Compound & Space group & Case & Theory & Result \\
\hline
BiZnO3 & R3, rhombohedral & evaluated at temperature T = 300 K & r2SCAN & κL ∥ a (within one 100 nm grain) 1.7 W/m·K; b-axis lattice thermal conductivity of a single 100 nm grain 1.7 W/m·K; single-grain lattice thermal conductivity κl (c axis, 100 nm grain) 1.4 W/m·K \\
Ti3Ni7As4 & C2/m, monoclinic & - & r2SCAN & n(Ti 3d) per atom summed over filled states 3.0; barycentre of the filled part of the Ti 3d band referenced to the Fermi energy -2.36 eV; n(Ni 3d) per atom summed over filled states 8.9; barycentre of the filled part of the Ni 3d band referenced to the Fermi energy -2.36 eV; n(As 4s) per atom summed over filled states 1.6; barycentre of the filled part of the As 4s band referenced to the Fermi energy -12.90 eV \\
MgNiP2O7 & C2 & - & r²SCAN+U & energy above the ground-state hull 7 meV/atom; density ρ 3.66 g/cc \\
Sn4Sb2TeSe & Fmm2, orthorhombic & - & r²SCAN+rVV10 & elastic shear modulus 18.1 GPa; Young's modulus of elasticity 48.1 GPa; ν 0.33; density ρ 6.64 g/cc; hydrostatic bulk modulus 47.9 GPa; universal anisotropic index 2.0 \\